Compound  Symmetry  System  Theory  Remark  Result
HP-clinoenstatite MgO₃Si  -  Ce_Mg, on the 4e position, fractional coordinates 0, 0.73, 0.25  r²SCAN with HSE06 band edges  -  number of unpaired electrons (q = +2) 0.00; number of unpaired electrons (q = +1) 1; number of unpaired electrons (q = -1) 1; number of unpaired electrons (q = -3) 1
ZrMo2O8  C2/m  C on O's site, site 8j at 0.11 0.24 0.82  r²SCAN+rVV10 with HSE06 band edges  -  number of unpaired electrons (q = +4) 0.00; number of unpaired electrons (q = +2) 0.00; number of unpaired electrons (q = +1) 1; number of unpaired electrons (q = 0) 0.00
Rb2GeS3  C2/m  Cl on S's site, site 4i at 0.39 0 0.59  r²SCAN+rVV10 with HSE06 band edges  -  number of unpaired electrons (q = +1) 0.00; number of unpaired electrons (q = 0) 1; number of unpaired electrons (q = -1) 0.00
orthorhombic CaO₅Ti₂  Pbam, no. 55  Al_Ti, on the 4e position, fractional coordinates 0, 0, 0.24  r²SCAN with HSE06 band edges  further charges may be stable  number of unpaired electrons (q = 0) 1; number of unpaired electrons (q = -1) 0.00